First-principles data

Q: What does r2SCAN+rVV10 give for the cubic SrTe(100)/cubic BP(110) interface?
A: The work of separation is 0.660 J/m², the shortest distance across is 2.47 Å and the interface dipole is -1.79 eV.

Task: estimate the LDA result for KRuO₃ (#11).
Answer: density of states within about 0.2 eV of the Fermi level 0.616 states/eV per atom, spin polarisation near the Fermi level -2.03 % and largest spin moment on one atom 0.072 μB

Task: estimate the r2SCAN result for Sr₄N₂BrCl (#166).
Answer: energy above hull 0.0 meV/atom, cohesive energy 4.02 eV/atom and density 4.31 g/cm³

Task: estimate the PBEsol result for tantalum monosulfide (#194).
Answer: lowest optical phonon at the zone centre (negative if imaginary) 106.6 cm⁻¹

Task: estimate the r2SCAN+U result for NiTi₂O₅ (#15).
Answer: largest atomic moment 1.69 μB, magnetisation 0.00 T and lead of parallel spins over the best other order -3 meV per magnetic atom

Q: What does HSE06 give for a defect pair of substitutional gallium on the zirconium site and a fluorine interstitial defect in monoclinic zirconia (#14)?
A: The metastable transition level above valence band (0/-1) is 2.36 eV, the metastable transition level below conduction band (0/-1) is 2.85 eV, the metastable transition level above valence band (-1/-2) is 1.77 eV and the metastable transition level below conduction band (-1/-2) is 3.43 eV.

Q: What does r2SCAN give for MgSbAsO₆ (#163)?
A: The rms displacement along one axis at 298 K (Mg) is 0.079 Å, the rms displacement along one axis at 298 K (Sb) is 0.058 Å, the rms displacement along one axis at 298 K (As) is 0.056 Å and the rms displacement along one axis at 298 K (O) is 0.070 Å.

Q: What does PET-OMat-S (machine-learned potential) give for VCr₃Ru₄ (#229) (remark: doubtful: the cell and its end members may not have kept one structure)?
A: The energy of mixing from VRu and CrRu in the Pm-3m structure is -13.99 meV/atom.